Computed values

hexagonal RbAuTe (space group No. 194) | PET-OMAD-S (machine-learned potential) | absolute entropy at 298.15 K 158.40 J/(mol K)